wurtzite BP (space group P63mc)
functional: r2SCAN
m*e along the lightest axis: 0.243 m_e
electron effective mass in the heaviest direction: 0.424 m_e
electron density-of-states effective mass: 0.558 m_e
energy separation to the next conduction band at the CBM: 5.00 eV
lowest hole effective mass in any crystal direction: 0.378 m_e
largest principal effective mass of holes: 0.558 m_e
experiment: BP (zincblende, F-43m): electron mass = 0.67 m_e (300 K)

tetragonal KTaN₂ (space group I4̄2d)
functional: a calculation of effective masses (r2SCAN on HSE06's structure, without spin-orbit coupling)
m*e along the lightest axis: 0.71 m_e
electron effective mass in the heaviest direction: 1.59 m_e
electron density-of-states effective mass: 1.52 m_e
energy separation to the next conduction band at the CBM: 0.34 eV
minimum energy separation to the next conduction band for states near the CBM: 0.24 eV
absolute CBM offset between spin channels: 0.00 eV

orthorhombic germanium dibromide (space group Pnnm)
functional: r2SCAN
m*e along the lightest axis: 0.27 m_e
electron effective mass in the heaviest direction: 1.06 m_e
electron density-of-states effective mass: 1.08 m_e
energy separation to the next conduction band at the CBM: 0.00 eV
minimum energy separation to the next conduction band for states near the CBM: 0.00 eV
lowest hole effective mass in any crystal direction: 0.54 m_e

trigonal CaMgZnBi₂ (space group P3m1)
functional: a calculation of effective masses (r2SCAN on HSE06+D3's structure, without spin-orbit coupling)
m*e along the lightest axis: 0.06 m_e
electron effective mass in the heaviest direction: 0.13 m_e
electron density-of-states effective mass: 0.06 m_e
energy separation to the next conduction band at the CBM: 1.35 eV
minimum energy separation to the next conduction band for states near the CBM: 1.29 eV
average effective mass of holes: 0.29 m_e